Calculated properties

- tetragonal TiIrPtGa (#119): r²SCAN formation energy relative to the convex hull 0.0 meV per atom, crystal binding energy relative to isolated atoms 5.98 eV per atom, electronic density of states at the Fermi level N(E_F) 0.11 per eV per atom, band-structure Sommerfeld coefficient γ_band 1.04 mJ/(mol K²), ρ_calc 14.38 g/cm³, ΔE_f with SOC -0.875 eV per atom
- Ca3S2Se (Immm): r²SCAN lowest optical-branch frequency at the BZ center (negative for an imaginary mode) 126.9 cm-1, directionally averaged linear coefficient of thermal expansion (CTE) at room temperature 13.12 ppm/°C, overall Grueneisen parameter (T = 300 K) 1.429, Cp (300 K) 141.90 J/(mol K), standard entropy at 298.15 K 181.08 J/(mol K)